Task: estimate the DFT (r2SCAN) result for Cu3AgAl2 (space group C2/c, no. 15).
Answer: Bader partial charge averaged over Cu sites -0.49 e, Bader partial charge averaged over Ag sites -1.16 e and Bader partial charge averaged over Al sites 1.31 e

Task: estimate the DFT (r2SCAN) result for RhIrPt14 (space group Amm2).
Answer: Bader partial charge averaged over Rh sites 0.29 e, Bader partial charge averaged over Ir sites 0.12 e and Bader partial charge averaged over Pt sites -0.03 e

Task: estimate the r²SCAN+rVV10 result for TlCuZrTeS2 (space group Cmcm).
Answer: Bader partial charge averaged over Tl sites 0.63 e, Bader partial charge averaged over Cu sites 0.29 e, Bader partial charge averaged over Zr sites 2.03 e, Bader partial charge averaged over Te sites -0.75 e and Bader partial charge averaged over S sites -1.10 e

Q: What does DFT (r2SCAN) give for MnPt12Sn3 (space group P4/mmm, no. 123)?
A: The Bader partial charge averaged over Mn sites is 1.12 e, the Bader partial charge averaged over Pt sites is -0.40 e and the Bader partial charge averaged over Sn sites is 1.24 e.

Task: estimate the DFT (r2SCAN) result for LaAu2AlSn (space group P4/nmm, no. 129).
Answer: Bader partial charge averaged over La sites 1.58 e, Bader partial charge averaged over Au sites -1.71 e, Bader partial charge averaged over Al sites 1.65 e and Bader partial charge averaged over Sn sites 0.20 e

Task: estimate the DFT (r2SCAN) result for MgNi2Pd8 (space group P-1, no. 2).
Answer: Bader partial charge averaged over Mg sites 1.61 e, Bader partial charge averaged over Ni sites 0.36 e and Bader partial charge averaged over Pd sites -0.29 e

Task: estimate the r²SCAN+U result for CaCoAs2O7 (space group P2_1/c, no. 14).
Answer: Bader partial charge averaged over Ca sites 1.67 e, Bader partial charge averaged over Co sites 1.46 e, Bader partial charge averaged over As sites 2.83 e and Bader partial charge averaged over O sites -1.26 e

Q: What does r²SCAN+rVV10 give for MgSn3Se4 (space group R-3m, no. 166)?
A: The Bader partial charge averaged over Mg sites is 1.66 e, the Bader partial charge averaged over Sn sites is 0.93 e and the Bader partial charge averaged over Se sites is -1.12 e.

Task: estimate the r²SCAN+rVV10 result for YAgSnCl6 (space group P-31c, no. 163).
Answer: Bader partial charge averaged over Ag sites 0.63 e, Bader partial charge averaged over Y sites 2.19 e, Bader partial charge averaged over Sn sites 1.40 e and Bader partial charge averaged over Cl sites -0.70 e

Task: estimate the r²SCAN+rVV10 result for KTl3Br4 (space group Cmmm, no. 65).
Answer: Bader partial charge averaged over K sites 0.84 e, Bader partial charge averaged over Tl sites 0.67 e and Bader partial charge averaged over Br sites -0.71 e

Task: estimate the r²SCAN+rVV10 result for PtTe2F (space group C2/m, no. 12).
Answer: Bader partial charge averaged over Pt sites -0.52 e, Bader partial charge averaged over Te sites 0.63 e and Bader partial charge averaged over F sites -0.74 e

Q: What does r²SCAN+U give for BaMg30FeO32 (space group P4/mmm, no. 123)?
A: The Bader partial charge averaged over Ba sites is 1.36 e, the Bader partial charge averaged over Mg sites is 1.74 e, the Bader partial charge averaged over Fe sites is 1.38 e and the Bader partial charge averaged over O sites is -1.72 e.

Q: What does r²SCAN+U give for SrMg30CoO32 (space group P4/mmm, no. 123)?
A: The Bader partial charge averaged over Sr sites is 1.46 e, the Bader partial charge averaged over Mg sites is 1.74 e, the Bader partial charge averaged over Co sites is 1.32 e and the Bader partial charge averaged over O sites is -1.72 e.

Q: What does r²SCAN+rVV10 give for Cs6CdS4 (space group P6_3mc, no. 186)?
A: The Bader partial charge averaged over Cs sites is 0.76 e, the Bader partial charge averaged over Cd sites is 0.81 e and the Bader partial charge averaged over S sites is -1.34 e.

Task: estimate the DFT (r2SCAN) result for Ba3YMg4 (space group P4/mmm, no. 123).
Answer: Bader partial charge averaged over Ba sites 0.87 e, Bader partial charge averaged over Y sites 0.89 e and Bader partial charge averaged over Mg sites -0.88 e

Q: What does r²SCAN+U give for SrFeOsO6 (space group P312, no. 149)?
A: The Bader partial charge averaged over Sr sites is 1.71 e, the Bader partial charge averaged over Fe sites is 1.93 e, the Bader partial charge averaged over Os sites is 2.77 e and the Bader partial charge averaged over O sites is -1.07 e.

Task: estimate the DFT (r2SCAN) result for Mo3PtCuN (space group P2_13, no. 198).
Answer: Bader partial charge averaged over Mo sites 0.95 e, Bader partial charge averaged over Pt sites -1.21 e, Bader partial charge averaged over Cu sites -0.11 e and Bader partial charge averaged over N sites -1.51 e

Task: estimate the DFT (r2SCAN) result for Ti5VAu2 (space group P-4m2).
Answer: Bader partial charge averaged over Ti sites 0.91 e, Bader partial charge averaged over V sites 0.26 e and Bader partial charge averaged over Au sites -2.42 e

Task: estimate the DFT (r2SCAN) result for LaIr (space group Pnma, no. 62).
Answer: Bader partial charge averaged over La sites 1.40 e and Bader partial charge averaged over Ir sites -1.40 e

Q: What does r²SCAN+rVV10 give for RbK4AuP2 (space group P6_3/mmc, no. 194)?
A: The Bader partial charge averaged over Rb sites is 0.73 e, the Bader partial charge averaged over K sites is 0.73 e, the Bader partial charge averaged over Au sites is -0.70 e and the Bader partial charge averaged over P sites is -1.47 e.

Q: What does DFT (r2SCAN) give for NiIr8 (space group I4/mmm, no. 139)?
A: The Bader partial charge averaged over Ni sites is 0.32 e and the Bader partial charge averaged over Ir sites is -0.04 e.

Q: What does DFT (r2SCAN) give for Gd7YO12 (space group I2_12_12_1, no. 24)?
A: The Bader partial charge averaged over Gd sites is 2.12 e, the Bader partial charge averaged over Y sites is 2.21 e and the Bader partial charge averaged over O sites is -1.42 e.

Q: What does r²SCAN+rVV10 give for K3Sm2ErS6 (space group C2/m)?
A: The Bader partial charge averaged over K sites is 0.80 e, the Bader partial charge averaged over Sm sites is 1.95 e, the Bader partial charge averaged over Er sites is 1.98 e and the Bader partial charge averaged over S sites is -1.38 e.

Q: What does DFT (r2SCAN) give for Ag8Zn2Sn (space group C2/m)?
A: The Bader partial charge averaged over Ag sites is -0.10 e, the Bader partial charge averaged over Zn sites is 0.29 e and the Bader partial charge averaged over Sn sites is 0.23 e.